Simulation summary

Pt4SSe4Te3 in No. 8, neutral Pt monovacancy (VPt) (next to 5 Se and 1 Te), 24-site supercell, all Δμ = 0 relative to the elemental phases
functional: MACE-MPA-0 (machine-learned potential)
remark: doubtful: it includes the strain energy of another functional's geometry
E_form: 2.18 eV

GaSCl in No. 31
functional: r2SCAN+rVV10
energy above hull (E_hull): 0.0 meV/atom
atomization energy per atom: 3.57 eV/atom
D_calc: 3.24 g/cc

CuAs2O6 in C2/c, (110) surface, ending in O (out of AsO) over As (out of AsO) and 2 O
functional: r²SCAN
E_surf: 0.45 J/m^2

C21H14NOP in No. 4
functional: r2SCAN+rVV10
me* (DOS): 10 m_e
electron effective density of states (Nc) at 300 K: 7.9e+20 per cm³
energy separation between the two lowest conduction bands: 0.00 eV
hole effective mass: 8.5 m_e
valence band DOS mass: 4.8 m_e
effective density of states for holes at T = 300 K: 2.7e+20 per cm³